- CaSiAs2 in No. 122: r²SCAN (remark: signs depend on the cell's orientation) ionic Pockels coefficient r63 -5.66 pm/V, ionic Pockels coefficient r41 -0.18 pm/V
- Bi(HSeO3)(SeO3) in No. 36: r2SCAN and r2SCAN+rVV10 (remark: signs depend on the cell's orientation) ionic Pockels coefficient r33 -3.79 pm/V, ionic Pockels coefficient r42 -0.53 pm/V, ionic Pockels coefficient r23 -0.28 pm/V, ionic Pockels coefficient r13 -0.16 pm/V, ionic Pockels coefficient r51 0.22 pm/V
- CdBeTe2 in Pmc21: r2SCAN and r2SCAN+rVV10 (remark: signs depend on the cell's orientation) ionic Pockels coefficient r33 -0.28 pm/V, ionic Pockels coefficient r23 0.54 pm/V, ionic Pockels coefficient r42 0.12 pm/V, ionic Pockels coefficient r51 0.52 pm/V, ionic Pockels coefficient r13 0.03 pm/V
- RbNbB2O6 in No. 31: r²SCAN (remark: signs depend on the cell's orientation) ionic Pockels coefficient r33 -1.89 pm/V, ionic Pockels coefficient r13 1.38 pm/V, ionic Pockels coefficient r23 0.70 pm/V, ionic Pockels coefficient r51 -1.08 pm/V, ionic Pockels coefficient r42 -0.31 pm/V
- NaSiBO4 in No. 173: r²SCAN (remark: signs depend on the cell's orientation) ionic Pockels coefficient r13 -0.42 pm/V, ionic Pockels coefficient r51 -0.21 pm/V, ionic Pockels coefficient r41 0.09 pm/V, ionic Pockels coefficient r33 0.02 pm/V
- Al2TeS2 in I41md: r2SCAN and r2SCAN+rVV10 (remark: signs depend on the cell's orientation) ionic Pockels coefficient r51 -0.68 pm/V, ionic Pockels coefficient r33 -0.21 pm/V, ionic Pockels coefficient r13 -0.40 pm/V
- GaPSeS3 in No. 1: r²SCAN (remark: signs depend on the cell's orientation) ionic Pockels coefficient r52 1.11 pm/V, ionic Pockels coefficient r41 0.95 pm/V, ionic Pockels coefficient r63 0.54 pm/V, ionic Pockels coefficient r23 -0.13 pm/V, ionic Pockels coefficient r51 0.15 pm/V, ionic Pockels coefficient r13 0.07 pm/V
- AgCuAl2Te4 in I-42m: r2SCAN and r2SCAN+rVV10 (remark: signs depend on the cell's orientation) ionic Pockels coefficient r63 -0.10 pm/V, ionic Pockels coefficient r41 0.00 pm/V
- MgZn3O4 in No. 8: r²SCAN (remark: signs depend on the cell's orientation) ionic Pockels coefficient r51 -0.49 pm/V, ionic Pockels coefficient r13 -0.40 pm/V, ionic Pockels coefficient r11 -0.15 pm/V, ionic Pockels coefficient r21 0.24 pm/V, ionic Pockels coefficient r33 0.07 pm/V, ionic Pockels coefficient r62 0.09 pm/V
- CaY4S7 in No. 8: r²SCAN (remark: signs depend on the cell's orientation) ionic Pockels coefficient r13 -2.53 pm/V, ionic Pockels coefficient r33 2.43 pm/V, ionic Pockels coefficient r53 -2.05 pm/V, ionic Pockels coefficient r23 1.49 pm/V, ionic Pockels coefficient r51 -1.11 pm/V, ionic Pockels coefficient r11 -1.18 pm/V
- Li2ZnGeO4 in No. 31: r²SCAN (remark: signs depend on the cell's orientation) ionic Pockels coefficient r33 -0.86 pm/V, ionic Pockels coefficient r23 0.74 pm/V, ionic Pockels coefficient r13 0.61 pm/V, ionic Pockels coefficient r42 0.32 pm/V, ionic Pockels coefficient r51 0.22 pm/V
- AgMg2InS4 in No. 8: r²SCAN (remark: signs depend on the cell's orientation) ionic Pockels coefficient r31 2.20 pm/V, ionic Pockels coefficient r62 -0.40 pm/V, ionic Pockels coefficient r23 1.29 pm/V, ionic Pockels coefficient r53 1.16 pm/V, ionic Pockels coefficient r11 1.10 pm/V, ionic Pockels coefficient r21 0.64 pm/V